Simulation summary

r2SCAN predicts that As₄HfNi₂Rh₂Zr₂ [Pm, no. 6] has a nearest neighbours (Ni–As) of 2.34 Å, a nearest neighbours (Rh–As) of 2.45 Å, a nearest neighbours (Zr–As) of 2.63 Å and a nearest neighbours (Hf–As) of 2.79 Å.
r2SCAN+rVV10 predicts that C₁₄H₆Ag₂N₂O₁₀U [P-1, no. 2] has a volume of 11.0 Å³/atom.
r2SCAN gives a Fe₄P₁₂Y(211) slab [Im-3, no. 204] (terminated by P over P and P) a work function of 5.12 eV.
r2SCAN predicts that AuCa₂Na₃O₆ [C2/m, no. 12] has an electron density of states mass of 3.5 m_e, an effective density of conduction states at 300 K of 1.7e+20 per cm³, a distance to the next conduction band of 0.19 eV, a hole mass of 3.4 m_e, a hole density of states mass of 5.9 m_e and an effective density of valence states at 300 K of 3.6e+20 per cm³.
HSE06 predicts that Cs2B6H6 [Fm-3m] has a calculated band gap of 5.20 eV.
r2SCAN+U predicts that AuCu₃O₂ [I4₁32, no. 214] has a net magnetic moment of 0.00 μB/atom.
r2SCAN+rVV10 predicts that CsFNpSe₂ [P2₁/m, no. 11] has a mean Bader charge (Cs) of 0.85 e, a mean Bader charge (Np) of 2.08 e, a mean Bader charge (Se) of -1.09 e and a mean Bader charge (F) of -0.76 e.
LDA predicts that Ag2SbS3 [Imm2] (remark: without LO-TO splitting) has a highest zone-center phonon frequency of 323 cm-1.
HSE06 gives the Sr_La-Sr_La complex in hexagonal La₂O₃ [P-3m1, no. 164] (remark: shallow levels aren't counted) a lowest stable charge of -2 e.
r2SCAN gives GaO₆SbZr [P4₂nm, no. 102] (remark: without LO-TO splitting) a highest zone-center phonon frequency of 801 cm-1.
r2SCAN predicts that CuIn2AsTe2 [I-4m2] has a density of 5.80 g/cm³, an energy above competing phases of 2 meV/atom and a cohesive energy of 3.06 eV/atom.
r2SCAN+rVV10 predicts that an In₂SeTe₂(021) slab [Cc, no. 9] has a surface energy of 0.49 J/m2.
r2SCAN+rVV10 gives AgTeY₂ [Cmcm, no. 63] an electrons per atom (filled shells, Te 5p) of 4.5 and a band centre from the Fermi level (filled shells, Te 5p) of -4.15 eV.
r2SCAN gives the Cd_Ga-O_P complex in GaP a binding energy (positive if they attract) (Cd_Ga(-1) + O_P(+1) → Cd_Ga–O_P(0)) of 1.14 eV and a binding energy (positive if they attract) (Cd_Ga(-1) + O_P(-1) → Cd_Ga–O_P(-2)) of 0.28 eV.
r2SCAN predicts that F₅FrPd [Imma, no. 74] has a distance to the next valence band of 0.04 eV.
LDA predicts that Hg₃PbSe₃Te [Cm, no. 8] has a volume of 29.5 Å³/atom.
PBE0 gives ordered Sn₀.₁Ge₀.₁Si₀.₈ [Imm2, no. 44] (+2% [001] uniaxial strain) a calculated band gap of 1.43 eV.
PBEsol predicts that Ti2AlC MAX phase [P63/mmc] (-3% uniaxial strain along [1-100], other dimensions held) has a density of states within about 0.2 eV of the Fermi level of 0.355 states/eV per atom, an energy relative to the unstrained cell of 13.12 meV/atom and a uniaxial stress, positive in tension of -10.34 GPa.
PBEsol gives AlB₈Ta₃ [P6/mmm, no. 191] a volume of 8.9 Å³/atom.
r2SCAN+rVV10 gives BeGdRbTe₃ [Cmcm, no. 63] a distance to the next valence band of its spin of 0.00 eV.
r2SCAN predicts that Ag₄AlMg₅ [P4/mmm, no. 123] has a nearest neighbours (Mg–Ag) of 2.83 Å and a nearest neighbours (Mg–Al) of 2.93 Å.
r2SCAN shifted to the HSE06 gap predicts that Bi₂FeHf₂Pd [I-42d, no. 122] has a refractive index at long wavelengths of 4.36, an electronic permittivity of 19.0, a refractive index at 589 nm of 5.95, a birefringence at long wavelengths of 0.006, a birefringence at 589 nm of 0.258 and an onset of direct absorption at 1 per μm of 1.20 eV.
r2SCAN+U gives CaNiO₄Y [I4mm, no. 107] an absorption of a small sphere in water (400 to 700 nm) of 8.5 μm²/μm³ and an absorption of a small sphere in water (700 to 1350 nm) of 15 μm²/μm³.
r2SCAN+rVV10 gives amorphous Hf80Al20 oxynitride with 48% N (remark: a learned potential made the glass) an electronic dielectric constant of 5.54 and a static dielectric constant of 24.0.
r2SCAN gives the (100) surface of TlFe2S3 [P21/m] (ending in S over Tl) a moment within spheres of topmost atoms (Fe) of 3.06 μB.
r2SCAN+SOC predicts that conduction electrons in Nb₂O₇Sr₂ [C2/m, no. 12] has a Seebeck coefficient at 900 K (doping 1e+18 per cm³) of -787 μV/K, a Seebeck coefficient at 900 K (doping 1e+19 per cm³) of -589 μV/K, a Seebeck coefficient at 900 K (doping 1e+20 per cm³) of -390 μV/K and a Seebeck coefficient at 900 K (doping 1e+21 per cm³) of -186 μV/K.
r2SCAN predicts that V5W3Pd4 [Imm2] (remark: doubtful: the average over energy may be far from the value at the Fermi level itself, and can even change the other way) has a density of states within about 0.4 eV of the Fermi level of 0.786 states/eV per atom.
HSE06 gives AlIr₂Sc₂ [Immm, no. 71] a calculated band gap of 0.00 eV.
r2SCAN+SOC predicts that stannite CdCu₂SiTe₄ (remark: The undoped crystal's own electrons and holes change the coefficient by 10 μV/K or more up to 10¹⁸ per cm³ at 600 K and up to 10¹⁹ at 900 K, and the second set's often at heavier doping and lower temperature too. Those values hang on the gap, and on giving electrons and holes the same relaxation time. r2SCAN usually makes a gap too narrow. HSE06 gives these bands a gap of 1.10 eV) has a undoped Seebeck coefficient (300 K) of -321 μV/K, a undoped Seebeck coefficient (600 K) of -191 μV/K and a undoped Seebeck coefficient (900 K) of -133 μV/K.
PBEsol+SOC predicts that F₆HoKNaRb [F-43m, no. 216] has a largest spin moment on one atom of 3.748 μB and a largest orbital moment on one atom, in size of 3.045 μB.
HSE06 gives KMgZnBO3Br2 [R3] a formation energy of -2.17 eV/atom.
r2SCAN shifted to the HSE06 gap predicts that Ba2PrSbO6 [R-3] has a refractive index at long wavelengths of 1.94, an electronic permittivity of 3.76, a refractive index at 589 nm of 1.97, a birefringence at long wavelengths of 0.017, a birefringence at 589 nm of 0.018 and a Abbe number of 43.